Simulation summary

We ran r²SCAN+rVV10 on CsDyZnSe3 (space group Cmcm) and found that its c_v at 298 K is 0.242 J/(g K).

When strontium diselenite (space group P-1, no. 2) is calculated with DFT (r2SCAN), the c_v at 298 K is 0.478 J/(g K).

When Cs4 I6 Sr1 (space group R-3c, no. 167) is calculated with r²SCAN+rVV10, the c_v at 298 K is 0.197 J/(g K).

When Hf2 N2 S1 (space group P-3m1, no. 164) is calculated with DFT (r2SCAN), the c_v at 298 K is 0.234 J/(g K).

We ran r²SCAN+U+rVV10 on α-CoC2O4·2H2O and found that its c_v at 298 K is 0.923 J/(g K).

When Cr1 F8 H2 K2 (space group P21/c, no. 14) is calculated with r²SCAN+U, the c_v at 298 K is 0.857 J/(g K).

When PbSnTe2 (space group R-3m) is calculated with r²SCAN+rVV10, the c_v at 298 K is 0.170 J/(g K).

We ran r²SCAN+rVV10 on Ca5MnSe6 (space group C2/m) and found that its c_v at 298 K is 0.391 J/(g K).

When Cd4 Mg1 O5 (space group I4/m, no. 87) is calculated with DFT (r2SCAN), the c_v at 298 K is 0.390 J/(g K).

We ran DFT (r2SCAN) on Ag4HgGe2S7 (space group Cc) and found that its c_v at 298 K is 0.321 J/(g K).

We ran r²SCAN+rVV10 on CaSn4Te5 (space group Immm) and found that its c_v at 298 K is 0.213 J/(g K).

When As2 Cu3 K3 (space group R-3m, no. 166) is calculated with DFT (r2SCAN), the c_v at 298 K is 0.420 J/(g K).

We ran r²SCAN+rVV10 on Ag2 Cu1 Ta1 Te4 (space group P-42m, no. 111) and found that its c_v at 298 K is 0.199 J/(g K).

When F5 Fe1 Mn1 (space group C2/c, no. 15) is calculated with r²SCAN+U, the c_v at 298 K is 0.723 J/(g K).

When Cl3 F3 N3 P3 (space group Cmc21, no. 36) is calculated with r²SCAN+rVV10, the c_v at 298 K is 0.686 J/(g K).

We ran DFT (r2SCAN) on Cl4 I2 O6 Pb3 (space group C2/c, no. 15) and found that its c_v at 298 K is 0.292 J/(g K).